First-principles data

1. ordered Ga0.2Al0.8P (I-4): SevenNet-l3i5 (machine-learned potential) cell volume (20 atoms) 415.9 Å³
2. Ti2SnPb3O9 (P4mm): HSE06 cell volume 208.0 Å³, number of atoms in the cell 15
3. Fe4Mn3Ni (Pmmm): PBEsol cell volume (Z = 1) 85.72 Å³
4. Sm5CsTe8 (C2/m): r2SCAN+rVV10 cell volume (Z = 2) 1083 Å³
5. Cu3Al (P3m1): r2SCAN cell volume (Z = 2) 98.75 Å³
6. Zn2MgO3 (I-4m2): rigid-ion Morse (force field) cell volume (12 atoms) 141.7 Å³
7. MgBa2Si2O7 (P-42_1m): r2SCAN cell volume 366.0 Å³, number of formula units Z 2
8. SnCdCu2STe3 (Cm): PET-OMat-S (machine-learned potential) cell volume (Z = 2) 455.2 Å³
9. zinc-blende SiC: Vashishta (force field) cell volume (Z = 4) 82.78 Å³
10. Hg3ZnSe3Te (R3m): r2SCAN+D3(BJ)-ATM cell volume (hexagonal axes) 689.7 Å³, number of formula units Z 3
11. GeHfO3 (Amm2): PBEsol cell volume (10 atoms) 135.8 Å³, volume per atom 13.58 Å³
12. Cu2ZrSr (P4/mmm): PET-OMat-S (machine-learned potential) cell volume 85.68 Å³, number of atoms in the cell 4
13. full-Heusler TaFe2Al (Fm-3m): PET-OMat-S (machine-learned potential) cell volume (Z = 4) 205.6 Å³
14. B2 MgLa (Pm-3m): PBEsol cell volume (2 atoms) 59.70 Å³, volume per atom 29.85 Å³
15. thenardite-type Cd2SiO4: r2SCAN cell volume (Z = 8) 700.6 Å³, volume per atom 12.51 Å³
16. CdCN2 (R-3m): PBEsol cell volume (hexagonal axes, 12 atoms) 157.3 Å³
17. CaKBN2 (I4mm): r2SCAN cell volume 157.4 Å³, number of formula units Z 2
18. Ag2CaS2 (I4_1/amd): SevenNet-0 (machine-learned potential) cell volume (20 atoms) 444.3 Å³, volume per atom 22.22 Å³
19. Rh3Ni (Cmcm): r2SCAN cell volume (Z = 8) 421.8 Å³
20. SrHF (F-43m): r2SCAN cell volume (Z = 4) 196.7 Å³, volume per atom 16.39 Å³
21. AuLaBa2 (P4mm): r2SCAN cell volume 172.4 Å³, number of formula units Z 1, volume per atom 43.11 Å³
22. NaCl5 (Cm): r2SCAN+rVV10 cell volume 317.9 Å³, number of formula units Z 2
23. Sn2NF4Cl (Pmmm): PBEsol cell volume (8 atoms) 161.5 Å³, volume per atom 20.19 Å³
24. GeCl3 (R-3c): r2SCAN+rVV10 cell volume (hexagonal axes, Z = 6) 559.7 Å³
25. Y2SrF8 (C2/m): r2SCAN0 cell volume 286.9 Å³, number of atoms in the cell 22, volume per atom 13.04 Å³
26. In2Ni4Au2BC (I4/mmm): SOGGA11 cell volume 282.4 Å³, number of formula units Z 2
27. GaIn3TeSe3 (P3m1): PBE+D3(BJ) cell volume 234.5 Å³, number of formula units Z 1
28. SnCsI3 (I4/mcm): MACE-MPA-0 (machine-learned potential) cell volume (20 atoms) 977.7 Å³
29. Ge9O16 (P1): r2SCAN cell volume (Z = 3) 766.5 Å³, volume per atom 10.22 Å³
30. In4Rh4Y3 (Immm): r2SCAN cell volume (Z = 2) 463.3 Å³
31. Pd3Fe (Pmmm): EAM (force field) cell volume (Z = 1) 56.02 Å³
32. Ni2La2GeSi (P-6m2): r2SCAN cell volume (6 atoms) 125.6 Å³